monoclinic IrI4 (No. 12) was studied in r2SCAN+rVV10, where its mh* (16° from c) equals 0.72 mₑ, its hole eff. mass (16° from bc-plane normal) equals 1.3 mₑ and its hole mass along the b-axis equals 1.3 mₑ.